Calculated properties

Compound	Space group	Case	Method	Result
Sn4ZnNa2Ge	Cc	temperature: 600, bands: hse06, carriers: holes, doping: 19	AMSET without the carriers' screening of phonons (r2SCAN's bands fitted to HSE06's, with spin-orbit coupling)	μp at 600 K from AMSET 136 cm²/(V s); AMSET hole mobility along the second-best axis at 600 K 129 cm²/(V s); POP share of the total hole scattering rate at 600 K (pure crystal) 88 %; polar optical phonon scattering rate of holes in the pure crystal at 600 K 26.9 per ps; AMSET-calculated mobility at 600 K for a hole concentration of 10¹⁹ cm⁻³ 105 cm²/(V s); AMSET-predicted p-type electrical conductivity at a carrier density of 10¹⁹ cm⁻³ and T = 600 K 168 S/cm
Cu2SiTe3	Cmc21	temperature: 600, bands: hse06, carriers: holes, doping: 19	AMSET without the carriers' screening of phonons (r2SCAN's bands fitted to HSE06's, with spin-orbit coupling)	μp at 600 K from AMSET 201 cm²/(V s); AMSET hole mobility along the second-best axis at 600 K 246 cm²/(V s); POP share of the total hole scattering rate at 600 K (pure crystal) 88 %; polar optical phonon scattering rate of holes in the pure crystal at 600 K 15.6 per ps; AMSET-calculated mobility at 600 K for a hole concentration of 10¹⁹ cm⁻³ 115 cm²/(V s); AMSET-predicted p-type electrical conductivity at a carrier density of 10¹⁹ cm⁻³ and T = 600 K 184 S/cm
Th3PN3	R-3	-	AMSET without the carriers' screening of phonons (r2SCAN's bands fitted to HSE06's, with spin-orbit coupling)	μp at 600 K from AMSET 4 cm²/(V s); AMSET power factor S²σ at optimal hole doping at 600 K 7.9 μW/(cm K²); S (AMSET, p = 10¹⁹ cm⁻³, T = 600 K) 518 μV K⁻¹; ZT_max (p-type, T = 600 K, κph assumed) 0.41; AMSET hole mobility along the second-best axis at 600 K 2 cm²/(V s); polar optical phonon scattering rate of holes in the pure crystal at 600 K 228.2 per ps
SnCdBaP2	R-3m	temperature: 600, bands: hse06, carriers: holes, doping: 19	AMSET without the carriers' screening of phonons (r2SCAN's bands fitted to HSE06's, with spin-orbit coupling)	μp at 600 K from AMSET 23 cm²/(V s); AMSET hole mobility along the second-best axis at 600 K 27 cm²/(V s); POP share of the total hole scattering rate at 600 K (pure crystal) 92 %; polar optical phonon scattering rate of holes in the pure crystal at 600 K 107.2 per ps; AMSET-calculated mobility at 600 K for a hole concentration of 10¹⁹ cm⁻³ 21 cm²/(V s); AMSET-predicted p-type electrical conductivity at a carrier density of 10¹⁹ cm⁻³ and T = 600 K 34 S/cm